Simulation summary

cubic Ra2CeIrO6 [Fm-3m, #225] / r2SCAN / ε′(633 nm) 3.1 / imaginary part of the relative permittivity at 633 nm 3.1
wolframite-type gallium orthotantalate [P2/c, #13], V_Ga center / r2SCAN with HSE06 band edges / (1−/3−) defect level above the top of the valence band 1.45 eV / (1−/3−) defect level below the bottom of the conduction band 3.69 eV
monoclinic Pd8Sn3 [C2/m, #12] / r2SCAN / density of states within about 0.4 eV of the Fermi energy 0.394 states/eV per atom
triclinic C6H10N3O6PZn [P-1, #2] / r2SCAN+rVV10 / 45 component of the elastic stiffness tensor in Voigt notation 2.6 GPa / 46 component of the elastic stiffness tensor in Voigt notation 0.9 GPa / 56 component of the elastic stiffness tensor in Voigt notation -1.9 GPa
monoclinic In3GaAl6As6Sb4 [C2, #5] / HSE06 / volume 27 Å³ per atom
Ca3Tl3SeS2Cl3 [Cm], +2% uniaxial strain along [100], other dimensions held / HSE06 / calculated bandgap energy 3.3 eV
tetragonal Pd2AuO4 [I41/a, #88] / r2SCAN / ε′(633 nm) 8.5 / imaginary part of the relative permittivity at 633 nm 9.1
orthorhombic strontium thioaluminate [Fddd, #70], Si_Al center, 32h site at (0.12, 0.26, 0.75) / r2SCAN with HSE06 band edges (remark: further charges may be stable) / ZPL energy for hole capture by the -1 charge state 3.32 eV / relaxation energy for hole capture in charge state -1 1.79 eV / mean energy of the phonons coupled to hole capture by a centre of charge -1 25 meV / lower bound on the Huang–Rhys factor S for hole capture in charge state -1 72.3 / classical barrier for nonradiative hole capture in charge state -1 0.33 eV / peak emission energy Eem for hole capture at charge -1 (if radiative) 1.53 eV
monoclinic InGaAl4As4P2 [Cm, #8] / PBEsol (remark: doubtful) / CBM effective mass 0.12 mₑ
monoclinic Sr3CoFe2O9 [C2/m, #12] / r2SCAN+U / ρλ product along the least favorable axis 78.3 ×10⁻¹⁶ Ω m² / transport spin polarization Pt 100 %
HgZn2Se3 [Cc], electrons / r2SCAN+SOC / 300 K Seebeck coefficient when doped to 1e+18 carriers per cubic centimeter -185 μV/K / 300 K Seebeck coefficient when doped to 1e+19 carriers per cubic centimeter -60 μV/K
tetragonal Cs2PdSe8 [I41/acd, #142] / r2SCAN+D3 / ΔHf -0.6 eV/atom
cubic Li2Pd3B [P4332, #212] / r2SCAN / L* 79 / a* value -1 / color parameter b* -1 / C* (CIELAB color) 1
orthorhombic SrAg2SiSe4 [I222, #23], electrons / HSE06+SOC / 300 K Seebeck coefficient when doped to 1e+18 carriers per cubic centimeter -303 μV/K / 300 K Seebeck coefficient when doped to 1e+19 carriers per cubic centimeter -128 μV/K / 300 K Seebeck coefficient when doped to 1e+20 carriers per cubic centimeter -36 μV/K
monoclinic Zr3Co3Si [C2/m, #12] / r2SCAN / highest spin moment in any atom-centred sphere 1.35 μ_B
monoclinic Li4GdUO6 [C2, #5] / r2SCAN+U / ΔHf -2.8 eV/atom
hexagonal RhSn [P63/mmc, #194] / PET-OMAD-S (machine-learned potential) / G_VRH 32.99 GPa / E_Hill 91.76 GPa / elastic tensor component C11 153.8 GPa / elastic tensor component C12 141.2 GPa / elastic tensor component C13 109.7 GPa / elastic tensor component C33 240.4 GPa
NdIrSi3 [I4mm], holes / HSE06 / (PF/τ)_max (300 K) 0.72 ×10¹⁰ W/(m K² s) / (PF/τ)_max (600 K) 1.8 ×10¹⁰ W/(m K² s) / (PF/τ)_max (900 K) 2.5 ×10¹⁰ W/(m K² s)
hexagonal indium(III) formate [P63, #173], Zn_In center, equilibrated with the crystal's decomposition phases / r2SCAN+rVV10 with HSE06 band edges (remark: further charges may be stable) / defect formation energy at mid-gap 1.15 eV
monoclinic Cs2Fe2VO5(PO4) [C2/m, #12] / r2SCAN+U / calculated bandgap energy 2.1 eV
BiSc4Te3 [P63/mmc] / r2SCAN+rVV10 / G 39 GPa / Young's modulus 99 GPa
tetragonal Nb2VRu [P4/mmm, #123] / r2SCAN / electronic density of states at the Fermi level N(EF) 0.55 per eV per atom
rhombohedral Li2Sr2Ca2Ge2Te4Se3 [R-3m, #166] / r2SCAN+rVV10 / volume 27 Å³ per atom
orthorhombic Al4SnS7 [Pmn21, #31], at T = 300 K / r2SCAN / κph ∥ a 2.8 W/(m K) / LTC along the b-axis 3.4 W/(m K) / c-axis phonon thermal conductivity kph 4.7 W/(m K)
cubic LiMoOsAl [F-43m, #216] / r2SCAN+SOC / density of states within about 0.2 eV of the Fermi energy 0.111 states/eV per atom
Cu4Ge [I4/m] / r2SCAN / 16 component of the elastic stiffness tensor in Voigt notation -26.5 GPa
rhombohedral lanthanum(III) formate [R3m, #160] / HSE06 / calculated bandgap energy 6.1 eV
NaYb2OsO6 [Pmn21] / HSE06 / calculated minimum direct band gap 3.25 eV
monoclinic Ca3Ga2Al4 [C2/m, #12] / r2SCAN / mean Bader charge on calcium atoms 1.33 e / mean Bader charge on gallium atoms -1.80 e / mean Bader charge on aluminum atoms -0.10 e
rhombohedral K3Pm3US8 [R-3m, #166] / r2SCAN+rVV10 / net magnetic moment excluding 4f moments 0.00 μB per formula unit
monoclinic Y4Mg5Ni2 [P2/m, #10] / r2SCAN / L* 79 / a* value 4 / color parameter b* 3 / C* (CIELAB color) 5
monoclinic NdDy2In3Se6 [C2/m, #12] / r2SCAN+rVV10 (remark: 4f levels left out) / convex hull distance ΔE_hull 55 meV atom⁻¹ / crystallographic density Dx 6.25 g/cm³